DFT results

MgCa2O3 (space group Immm, #71) by rigid-ion Morse (force field) => unit cell volume (Z = 2) 148.0 Å³